We ran DFT-r2SCAN on SrZnIn2 [Cmcm] and found that its density of states at the Fermi level is 0.32 per eV per atom.
We ran Boltzmann equation in r²SCAN+rVV10 on Bi6NpO12 [R-3] and found that its ratio of coherence conductivity κ_c to total lattice thermal conductivity κ_L at room temperature (BTE with the r2SCAN functional) is 17.36 % and its average phonon linewidth-to-frequency ratio at room temperature from the Boltzmann transport equation with r2SCAN is 3.48 %.
We ran DFT-r2SCAN on FePt5Sb [P4/mmm] and found that its stiffness coefficient c11 is 269 GPa, its stiffness coefficient c12 is 158 GPa, its stiffness coefficient c13 is 171 GPa, its stiffness coefficient c33 is 276 GPa, its stiffness coefficient c44 is 84.7 GPa and its stiffness coefficient c66 is 109 GPa.
When scheelite-type KTcO4 [I4_1/a] (at 300 K) is calculated with DFT-r2SCAN, the lattice heat conductivity is 0.91 W/m·K and the volumetric specific heat at constant volume is 1.88 MJ/(m³ K).
When molybdenum disilicide (001) (I4/mmm)/silicon carbide (110) (F-43m) is calculated with r²SCAN+rVV10 (remark: this method failed a lab check: work of separation), the interface separation energy is 3.26 J m-2.
We ran DFT-r2SCAN on X1-Er2SiO5 (at 600 K) and found that its cubic anharmonicity of the forces at classical thermal amplitudes as a percentage of the harmonic term is 19, its four-phonon percentage of the total scattering rate of heat-carrying phonons is 19 and its wave-like tunneling share of κ_L in percent is 38.
We ran r²SCAN+rVV10 on C16H12Cu2HgI4N2S [C2/c] and found that its electron effective mass at 12° from the normal to the ab plane is 0.49 m_e, its electron mass parallel to the b-axis is 0.63 m_e and its m_e* (12° from [100]) is 1.1 m_e.
When BaLa2Se4 [I-42d] is calculated with r²SCAN+rVV10, the 298 K rms displacement ⟨u_c²⟩^(1/2) of barium atoms is 0.092 Å, the rms thermal displacement of Ba atoms normal to the c axis at 298 K is 0.091 Å, the 298 K rms displacement ⟨u_c²⟩^(1/2) of lanthanum atoms is 0.086 Å, the rms thermal displacement of La atoms normal to the c axis at 298 K is 0.095 Å, the 298 K rms displacement ⟨u_c²⟩^(1/2) of selenium atoms is 0.093 Å and the rms thermal displacement of Se atoms normal to the c axis at 298 K is 0.096 Å.
We ran r²SCAN+rVV10 on Pt2IrSe6 [C2/m] and found that its CIELAB lightness is 70, its CIE a* is 0.00, its colour coordinate b* is 0.00 and its colour coordinate C* (CIELAB) is 0.00.
When Li2MnPoO6 [Pnn2] is calculated with DFT-r2SCAN, the nearest-neighbour bond length d(Mn–O) is 1.87 Å, the nearest-neighbour bond length d(Li–O) is 1.94 Å and the nearest-neighbour bond length d(Po–O) is 2.04 Å.
When Ag2Mg3F8 [C2/m] is calculated with DFT-r2SCAN, the total (electronic + ionic) dielectric constant is 5.5.
When Ba2HfAs3 [Cmcm] is calculated with r²SCAN+rVV10, the ΔE_f is -1.29 eV atom⁻¹.
When Fm-3m Au(111) on R-3m GeSb2Te4(0001) is calculated with r²SCAN+rVV10 (remark: this method failed a lab check: work of separation), the interface separation energy is 0.758 J m-2.
When C5H6Cl2HgI2N2 [P-1] is calculated with r²SCAN+rVV10, the number of electrons in occupied 1s states per H atom is 0.6, the mean energy of the filled hydrogen 1s states measured from the valence band edge is -5.53 eV, the number of electrons in occupied 5p states per I atom is 5.6, the mean energy of the filled iodine 5p states measured from the valence band edge is -0.78 eV, the number of electrons in occupied 3p states per Cl atom is 5.0 and the mean energy of the filled chlorine 3p states measured from the valence band edge is -4.17 eV.
We ran DFT-r2SCAN on MgHf2Mo [P4/mmm] and found that its stiffness coefficient c11 is 198 GPa, its stiffness coefficient c12 is 75.5 GPa, its stiffness coefficient c13 is 65.3 GPa, its stiffness coefficient c33 is 93.0 GPa, its stiffness coefficient c44 is 42.7 GPa and its stiffness coefficient c66 is 54.7 GPa.
We ran PBEsol+DMFT at 600 K on perovskite CaNbO3 (double counting: following, bands: pbesol, kelvin: 600) and found that its magnetic-ion contribution to the states at the poorer edge of the DMFT gap (0 if there is no gap or a wide band sets it) is 0.00 %.
When MgMn2Au8 [C2/m] is calculated with DFT-r2SCAN, the magnitude of m_s(Mn) with SOC is 4.25 μB.
We ran DFT-HSE06 on La7VO7Se5 [Cmcm] and found that its computed smallest valence-to-conduction band separation at the same k-point is 2.35 eV.
When YHf4Ru5 [P4/mmm] is calculated with DFT-r2SCAN, the CIELAB lightness is 76, the CIE a* is 2, the colour coordinate b* is 7 and the colour coordinate C* (CIELAB) is 8.
We ran DFT-r2SCAN on a neutral V vacancy (8-fold site) in V6Mo5Ir [Immm] (24-atom cell) and found that its D(E) averaged from about 0.4 eV below to about 0.4 eV above E_F is 0.707 states/eV per atom.
When TaNi6In [P4/mmm] is calculated with DFT-r2SCAN, the electron-phonon resistivity at 300 K is 13.5 μΩ·cm.
We ran DFT-r2SCAN on TiPdZnIn [F-43m] and found that its number of electrons in occupied 3d states per Ti atom is 3.0, its occupied Ti 3d band centre relative to E_F is -2.02 eV, its number of electrons in occupied 4d states per Pd atom is 9.3, its occupied Pd 4d band centre relative to E_F is -3.94 eV, its number of electrons in occupied 3d states per Zn atom is 9.9 and its occupied Zn 3d band centre relative to E_F is -8.11 eV.
When ordered Hf0.25Ti0.75WAs2 [Cm] is calculated with MGGAC, the D(E) averaged from about 0.4 eV below to about 0.4 eV above E_F is 0.386 states/eV per atom.
When AgIrF7 [Pnma] is calculated with DFT-r2SCAN, the nearest-neighbour bond length d(Ir–F) is 1.83 Å and the nearest-neighbour bond length d(Ag–F) is 2.03 Å.